First-principles data

AuBa₃Pd (C2/m, #12)
functional: DFT-r2SCAN
N(EF) including spin-orbit coupling: 0.58 per eV per atom

MgPb₅SSe₅ (P2/m, #10)
functional: DFT-HSE06
lowest ω_opt(Γ) (< 0 if imaginary): 15.18 cm-1

CdLi₂Se₃SnTe (Cm, #8)
functional: AM05
remark: doubtful: it includes the strain energy of another functional's geometry
enthalpy of formation: -0.69 eV/atom

Rb6GaP2 (Ibam), wavelength: 555, thickness: 200
functional: DFT-r2SCAN
minimum plasma frequency over polarization directions: 0.88 eV
median-to-maximum ratio of the plasma frequencies along the three principal axes: 0.44
width of the transparency window above the lowest plasmon: 0.00 eV
optical reflectance for 555 nm light: 11 %
Q_LSP (−ε′/ε″) at 555 nm: 0.00
L* value: 40

Cd₂P₄SiSn (I4̄, #82)
functional: r2SCAN+SOC
harmonic mean of the directional hole effective masses: 0.307 m_0

KO₃Te (I4, #79)
functional: DFT-HSE06
calculated band gap Eg: 1.68 eV

Ba₄O₁₈Sb₃Sr₂Y₃ (P1, #1)
functional: DFT-r2SCAN
minimum Sb–O interatomic distance: 1.98 Å
minimum Y–O interatomic distance: 2.21 Å
minimum Sr–O interatomic distance: 2.64 Å
minimum Ba–O interatomic distance: 2.68 Å

MgAu2O4 (C2221)
functional: DFT-r2SCAN
ρ_calc: 9.19 g cm⁻³
decomposition energy (negative if stable): -27 meV/atom
atomisation energy per atom: 3.82 eV/atom

B₂Ir₅Y₃ (P4/mbm, #127)
functional: DFT-r2SCAN
L* (CIELAB colour): 79
a* value: 1
b* value: 9
chroma (C*ab): 9

AlGa₄Rh (I4/mcm, #140)
functional: PET-OMat-S (machine-learned potential)
volume: 17.0 A^3/atom

BiNaO₆Sr₃ (R3̄c, #167), for T = 600 K
functional: DFT-r2SCAN
median free path ℓ of the phonons that carry heat: 14 nm
median velocity of the phonons responsible for heat conduction: 2.7 km/s
median τph (heat carriers): 4.7 ps

SnTi₂W (P4/mmm, #123)
functional: DFT-r2SCAN
C_abs/V of a small sphere in water (400–700 nm): 10 μm²/μm³
C_abs/V of a small sphere in water (700–1350 nm): 3.6 μm²/μm³